[PBEsol+DMFT] CoCu3Ni4 (P2/m): Sommerfeld coefficient γ = 102.72 mJ/(mol K²)
[PBEsol+DMFT] BaPd2SbSn (P4/nmm): Sommerfeld coefficient γ = 6.170 mJ/(mol K²)
[PBEsol+DMFT] VPd3 (Pm-3m): Sommerfeld coefficient γ = 72.76 mJ/(mol K²)
[PBEsol+DMFT] AlC2RuZr4 (P-6m2), (11-20) facet, 6.5 Å thick layer: Sommerfeld coefficient γ = 8.656 mJ/(mol K²)
[PBEsol+DMFT] Al2Ni (Fm-3m): Sommerfeld coefficient γ = 3.069 mJ/(mol K²)
[PBEsol+DMFT] BaRh2Sb (R-3m): Sommerfeld coefficient γ = 5.024 mJ/(mol K²)
[PBEsol+DMFT] B2 iron monosilicide (FeSi): Sommerfeld coefficient γ = 1.974 mJ/(mol K²) [observed: FeSi (cubic, P213): Sommerfeld coefficient 5.1 mJ/(mol K²) (linear term below 0.1 K, from defect-induced carriers)]
[PBEsol+DMFT] VSe (vanadium monoselenide) (Pnma): Sommerfeld coefficient γ = 3.720 mJ/(mol K²)
[PBEsol+DMFT] MoTa3W4 (Pmm2): Sommerfeld coefficient γ = 14.832 mJ/(mol K²)
[PBEsol+DMFT] Ge2NbSi2Ti (F222): Sommerfeld coefficient γ = 4.296 mJ/(mol K²)
[PBEsol+DMFT] As2Co4Hf (P4_2/mnm), (100) facet, 7.0 Å thick layer: Sommerfeld coefficient γ = 64.393 mJ/(mol K²)
[PBEsol+DMFT] MgNb2B6 (P6/mmm): Sommerfeld coefficient γ = 4.131 mJ/(mol K²)
[PBEsol+DMFT] Pt3V2Zn (P4/mmm), under uniaxial strain of -1.5% in the [001] direction: Sommerfeld coefficient γ = 12.036 mJ/(mol K²)
[PBEsol+DMFT] Pd2Pt2Ni3 (Cmmm): Sommerfeld coefficient γ = 65.842 mJ/(mol K²)
[PBEsol+DMFT] antiperovskite AlCTi3: Sommerfeld coefficient γ = 7.650 mJ/(mol K²)
[PBEsol+DMFT] FeNi (R-3m): Sommerfeld coefficient γ = 33.66 mJ/(mol K²)
[PBEsol+DMFT] TaNbCrFe (P4mm): Sommerfeld coefficient γ = 9.332 mJ/(mol K²)
[PBEsol+DMFT] CoPt2Rh12 (I4/m): Sommerfeld coefficient γ = 77.75 mJ/(mol K²)
[PBEsol+DMFT] K2NiF4-type O4Sr2V: Sommerfeld coefficient γ = 33.838 mJ/(mol K²)
[PBEsol+DMFT] Mn4NiTa5 (P4/mmm), (001)-plane biaxial strain: +1%: Sommerfeld coefficient γ = 18.49 mJ/(mol K²)
[PBEsol+DMFT] CuGa2Ni2RuTa2 (C222), in the unit cell of V2CuRuNi2Ga2: Sommerfeld coefficient γ = 9.888 mJ/(mol K²)
[PBEsol+DMFT] FeGe2IrSr (I-4m2): Sommerfeld coefficient γ = 22.660 mJ/(mol K²)
[PBEsol+DMFT] CoOsZr2 (R-3m) (remark: not the ground state): Sommerfeld coefficient γ = 19.164 mJ/(mol K²)
[PBEsol+DMFT] Cu5Mo (P2/m): Sommerfeld coefficient γ = 9.300 mJ/(mol K²)